CsYZnSe3 (Cmcm)
functional: r2SCAN+rVV10
volume of the conventional unit cell: 710.9 Å³
number of formula units Z: 4

strontium nickel platinum silicide (Sr2NiPt3Si4) (P-4m2)
functional: DFT (PBEsol)
volume of the conventional unit cell: 175.3 Å³
number of formula units Z: 1

B3Ba4N6Na (Im-3m)
functional: LAK
volume of the conventional unit cell (Z = 2): 508.4 Å³
volume per atom: 18.16 Å³

KLuMg6S4Se4 (P-3m1)
functional: r2SCAN meta-GGA
volume of the conventional unit cell: 397.4 Å³
number of formula units Z: 1

ordered WS1.5Te0.5 (Pmc2_1)
functional: PET-OMat-S+D3(BJ) (machine-learned potential)
volume of the conventional unit cell: 233.8 Å³
number of atoms in the cell: 12

sodium bismuth titanium oxide (NaBiTi2O6) (I4mm)
functional: r2SCAN+rVV10
volume of the conventional unit cell (20 atoms): 244.6 Å³
volume per atom: 12.23 Å³

Bi2GeSe5 (Pm)
functional: r2SCAN+rVV10
volume of the conventional unit cell (16 atoms): 458.6 Å³

gallium niobium oxide (GaNbO2) (P-6m2)
functional: r2SCAN meta-GGA
volume of the conventional unit cell (Z = 1): 48.72 Å³

molybdenum cadmium carbide (Mo2CdC) (R3m)
functional: DFT (PBEsol)
volume of the conventional unit cell (hexagonal axes, 12 atoms): 169.5 Å³

zincblende InN
functional: DFT (PBE)
volume of the conventional unit cell: 130.7 Å³
number of atoms in the cell: 8
volume per atom: 16.34 Å³

hexagonal GePd2
functional: HSE12s
volume of the conventional unit cell: 133.5 Å³
number of atoms in the cell: 9
volume per atom: 14.84 Å³

intermetallic Ni5AgSn2 (Amm2)
functional: DFT (PBEsol)
volume of the conventional unit cell (Z = 2): 213.2 Å³
volume per atom: 13.32 Å³

Li3MgCo4O8 (R-3m)
functional: r2SCAN+U
volume of the conventional unit cell (hexagonal axes, Z = 3): 404.6 Å³

europium magnesium antimonide (EuMg2Sb2) (P-3m1)
functional: BLYP
volume of the conventional unit cell (Z = 1): 156.1 Å³

calcium gold nitride (Ca3AuN) (Pm-3m)
functional: r2SCAN+rVV10
volume of the conventional unit cell: 109.5 Å³
number of formula units Z: 1
volume per atom: 21.91 Å³

intermetallic TaFeIr2 (I-4m2)
functional: HSE06 hybrid DFT
remark: not the ground state
volume of the conventional unit cell: 117.2 Å³
number of formula units Z: 2
volume per atom: 14.65 Å³

intermetallic SrHg (Pm-3m)
functional: r2SCAN meta-GGA
volume of the conventional unit cell (2 atoms): 62.50 Å³

rubidium technetium chloride (Rb3TcCl7) (Cm)
functional: r2SCAN+rVV10
volume of the conventional unit cell (Z = 2): 672.1 Å³

RbCdBiBr2Cl4 (C2)
functional: DFT (PBEsol)
volume of the conventional unit cell (Z = 2): 615.5 Å³

intermetallic BaPd2Ga2 (P2_1/c)
functional: r2SCAN meta-GGA
volume of the conventional unit cell (Z = 4): 459.0 Å³

ordered RbI0.6Br0.2Cl0.2 (R3m)
functional: r2SCAN+rVV10
volume of the conventional unit cell (hexagonal axes, 30 atoms): 1316 Å³

K4Au(N3)2Cl (P-3m1)
functional: r2SCAN+rVV10
volume of the conventional unit cell: 290.8 Å³
number of atoms in the cell: 12
volume per atom: 24.23 Å³

intermetallic BaEu4La (P4/mmm)
functional: HSE06 hybrid DFT
volume of the conventional unit cell (6 atoms): 310.0 Å³
volume per atom: 51.67 Å³

potassium yttrium zirconium oxide (KYZr2O6) (P4/mmm)
functional: DFT (PBEsol)
volume of the conventional unit cell: 135.8 Å³
number of formula units Z: 1

wurtzite AlAs (P6_3mc)
functional: DFT-LDA
volume of the conventional unit cell: 89.17 Å³
number of formula units Z: 2

zincblende Si0.5Ge0.5
functional: r2SCAN meta-GGA
volume of the conventional unit cell (8 atoms): 171.3 Å³

Li2Ag4P6O18·2H2O (P-1)
functional: r2SCAN meta-GGA
volume of the conventional unit cell (36 atoms): 431.6 Å³
volume per atom: 11.99 Å³

ZnIn3AsTe4 (P1)
functional: HISS
volume of the conventional unit cell (Z = 1): 291.7 Å³

ordered In0.5Ga0.5Se (P-3m1)
functional: DFT-LDA
volume of the conventional unit cell: 204.6 Å³
number of atoms in the cell: 8
volume per atom: 25.58 Å³

Cu2Zn3O5 (Imm2)
functional: DFT (PBEsol)
remark: doubtful
volume of the conventional unit cell: 231.3 Å³
number of formula units Z: 2
volume per atom: 11.57 Å³

neptunium rhodium germanide (NpRh2Ge2) (I4/mmm)
functional: DFT-LDA
volume of the conventional unit cell (Z = 2): 166.3 Å³
volume per atom: 16.63 Å³

manganese ruthenium platinum antimonide (Mn2RuPtSb2) (Pmn2_1)
functional: DFT (PBEsol)
volume of the conventional unit cell (12 atoms): 203.3 Å³